First-principles data

P2<sub>1</sub>/c SrNb<sub>2</sub>O<sub>6</sub>(011) covered by P2/c ScNbO<sub>4</sub>(11-1) by r²SCAN+rVV10 → work per unit area to separate the interface into two free surfaces 0.882 J m⁻², d<sub>min</sub> (film–substrate) 2.03 angstrom, interface dipole Δ 1.55 eV
cubic AlFe<sub>2</sub>Si in Pm-3m, #221, neutral vacancy on the Si sublattice (site 1 of 2), relative to the pure elements, supercell of 32 atoms by GGA-PBEsol → formation energy E<sub>f</sub> 3.2 eV
CdI2-type silicon disulfide in P-3m1, #164, shear strain of +2.25% between the [0001] and [11-20] directions by PET-OMAD-S+D3(BJ) (machine-learned potential) → total energy per atom referenced to zero strain 0.636 meV atom⁻¹, shear stress τ 0.440 GPa
tetragonal GeO<sub>8</sub>Zr<sub>3</sub> in I-42m, #121 by Boltzmann equation in r²SCAN → coherence fraction κ<sub>C</sub>/(κ<sub>P</sub> + κ<sub>C</sub>) at room temperature from r2SCAN BTE calculations 11.00 %, max-to-min anisotropy ratio of the phonon thermal conductivity at room temperature from r²SCAN BTE calculations 1.27, minimum over directions of the lattice thermal conductivity κ<sub>l</sub> at room temperature from r2SCAN Boltzmann transport 3.82 W/(m·K), mean fractional phonon linewidth ⟨Γ/ω⟩ at room temperature from r²SCAN 2.3 %, average lattice thermal conductivity at room temperature from the Boltzmann transport equation with r2SCAN 4.52 W/(m·K)